First-principles data

[r2SCAN] Co2MnW in Fm-3m, #225: unit cell volume = 202.7 Å³, number of formula units Z = 4